First-principles data

Hf₂ZrNbO₈ (#21) | PBE | unit-cell volume (24 atoms): 337.5 Å³